First-principles data

IrCo3 in P-6m2, no. 187
functional: PBE
unit-cell volume: 48.43 Å³
number of formula units Z: 1

L21 NbRu2Al
functional: PBEsol
volume of the conventional unit cell (Z = 4): 229.6 Å³
volume per atom: 14.35 Å³

BaGe2O5 in C2/c, no. 15
functional: r2SCANh
cell volume: 410.6 Å³
number of formula units Z: 4
volume per atom: 12.83 Å³

In2GaSb3 in I-4m2, no. 119
functional: PET-OMat-S (machine-learned potential)
unit cell volume: 411.7 Å³
number of formula units Z: 2
volume per atom: 34.31 Å³